Computed values

Formula  Space group  Method  Nb 4d PDOS at EF (states/eV/Nb atom)  Mn 3d PDOS at EF (states/eV/Mn atom)  As 4s PDOS at EF (states/eV/As atom)  As 4p PDOS at EF (states/eV/As atom)
hexagonal Nb6MnAs2  P-62m  r²SCAN  0.60  0.68  0.011  0.086